formula	space group	method	result
ZnNa₂SiO₄	No. 33	DFT (r2SCAN)	max. longitudinal piezo coefficient e 0.06 C/m2; maximum longitudinal piezoelectric strain coefficient 0.6 pC/N; largest shear piezoelectric modulus d 1.3 pC/N; magnitude of the hydrostatic piezoelectric coefficient d_h 0.4 pC/N; longitudinal piezoelectric g constant maximised over direction 13.9 mV m/N; square of the maximum thickness-mode electromechanical coupling factor 0.0 %
Nb₂Ca₂O₇	No. 4	DFT (r2SCAN)	max. longitudinal piezo coefficient e 1.49 C/m2; maximum longitudinal piezoelectric strain coefficient 8.6 pC/N; largest shear piezoelectric modulus d 10.5 pC/N; magnitude of the hydrostatic piezoelectric coefficient d_h 3.7 pC/N; longitudinal piezoelectric g constant maximised over direction 27.7 mV m/N; square of the maximum thickness-mode electromechanical coupling factor 3.3 %
AlGaSb₂	No. 115	r2SCAN+rVV10 and r2SCAN	max. longitudinal piezo coefficient e 0.17 C/m2; maximum longitudinal piezoelectric strain coefficient 2.0 pC/N; largest shear piezoelectric modulus d 3.6 pC/N; magnitude of the hydrostatic piezoelectric coefficient d_h 0.0 pC/N; longitudinal piezoelectric g constant maximised over direction 16.8 mV m/N; square of the maximum thickness-mode electromechanical coupling factor 0.2 %
ZnSrO₂	No. 152	DFT (r2SCAN)	max. longitudinal piezo coefficient e 1.14 C/m2; maximum longitudinal piezoelectric strain coefficient 19.5 pC/N; largest shear piezoelectric modulus d 39.0 pC/N; magnitude of the hydrostatic piezoelectric coefficient d_h 0.0 pC/N; longitudinal piezoelectric g constant maximised over direction 109 mV m/N; square of the maximum thickness-mode electromechanical coupling factor 6.0 %
HoHSe	No. 187	DFT (r2SCAN)	max. longitudinal piezo coefficient e 0.32 C/m2; maximum longitudinal piezoelectric strain coefficient 2.4 pC/N; largest shear piezoelectric modulus d 4.7 pC/N; magnitude of the hydrostatic piezoelectric coefficient d_h 0.0 pC/N; longitudinal piezoelectric g constant maximised over direction 20.2 mV m/N; square of the maximum thickness-mode electromechanical coupling factor 0.5 %
PrP₃O₉·3H₂O	No. 174	DFT (r2SCAN)	max. longitudinal piezo coefficient e 0.20 C/m2; maximum longitudinal piezoelectric strain coefficient 3.4 pC/N; largest shear piezoelectric modulus d 6.7 pC/N; magnitude of the hydrostatic piezoelectric coefficient d_h 0.0 pC/N; longitudinal piezoelectric g constant maximised over direction 58.0 mV m/N; square of the maximum thickness-mode electromechanical coupling factor 1.0 %
CaAl4S7	Pmn21	DFT (r2SCAN)	max. longitudinal piezo coefficient e 0.37 C/m2; maximum longitudinal piezoelectric strain coefficient 10.4 pC/N; largest shear piezoelectric modulus d 23.2 pC/N; magnitude of the hydrostatic piezoelectric coefficient d_h 7.3 pC/N; longitudinal piezoelectric g constant maximised over direction 141 mV m/N; square of the maximum thickness-mode electromechanical coupling factor 4.3 %
Al2SnO4	Ama2	DFT (r2SCAN)	max. longitudinal piezo coefficient e 0.96 C/m2; maximum longitudinal piezoelectric strain coefficient 22.8 pC/N; largest shear piezoelectric modulus d 52.0 pC/N; magnitude of the hydrostatic piezoelectric coefficient d_h 9.8 pC/N; longitudinal piezoelectric g constant maximised over direction 226 mV m/N; square of the maximum thickness-mode electromechanical coupling factor 12.5 %
HgCdS2	Pmn21	r2SCAN+rVV10 and r2SCAN	max. longitudinal piezo coefficient e 0.62 C/m2; maximum longitudinal piezoelectric strain coefficient 14.6 pC/N; largest shear piezoelectric modulus d 25.0 pC/N; magnitude of the hydrostatic piezoelectric coefficient d_h 1.0 pC/N; longitudinal piezoelectric g constant maximised over direction 105 mV m/N; square of the maximum thickness-mode electromechanical coupling factor 3.2 %
V₄MgO₁₀	No. 38	r2SCAN+U and HSE06	max. longitudinal piezo coefficient e 0.23 C/m2; magnitude of the hydrostatic piezoelectric coefficient d_h 0.1 pC/N; square of the maximum thickness-mode electromechanical coupling factor 0.5 %; maximum e_31,f of a clamped film 0.44 C/m2; energy-harvesting figure of merit FOM_max 1.6 GPa
GeS₂O₈	No. 146	DFT (r2SCAN)	max. longitudinal piezo coefficient e 0.23 C/m2; maximum longitudinal piezoelectric strain coefficient 2.5 pC/N; largest shear piezoelectric modulus d 8.2 pC/N; magnitude of the hydrostatic piezoelectric coefficient d_h 1.1 pC/N; longitudinal piezoelectric g constant maximised over direction 38.8 mV m/N; square of the maximum thickness-mode electromechanical coupling factor 0.8 %
NbAg₃Se₄	No. 215	r2SCAN+rVV10 and r2SCAN	max. longitudinal piezo coefficient e 0.08 C/m2; maximum longitudinal piezoelectric strain coefficient 6.2 pC/N; largest shear piezoelectric modulus d 10.7 pC/N; magnitude of the hydrostatic piezoelectric coefficient d_h 0.0 pC/N; longitudinal piezoelectric g constant maximised over direction 117 mV m/N; square of the maximum thickness-mode electromechanical coupling factor 0.3 %
GaZnAgSe₃	No. 8	r2SCAN+rVV10 and r2SCAN	max. longitudinal piezo coefficient e 0.18 C/m2; maximum longitudinal piezoelectric strain coefficient 2.7 pC/N; largest shear piezoelectric modulus d 5.2 pC/N; magnitude of the hydrostatic piezoelectric coefficient d_h 0.5 pC/N; longitudinal piezoelectric g constant maximised over direction 31.2 mV m/N; square of the maximum thickness-mode electromechanical coupling factor 0.3 %
CaMnOSe	Cmc21	r2SCAN and HSE06	max. longitudinal piezo coefficient e 0.33 C/m2; maximum longitudinal piezoelectric strain coefficient 6.5 pC/N; largest shear piezoelectric modulus d 14.5 pC/N; magnitude of the hydrostatic piezoelectric coefficient d_h 1.5 pC/N; longitudinal piezoelectric g constant maximised over direction 71.8 mV m/N; square of the maximum thickness-mode electromechanical coupling factor 1.3 %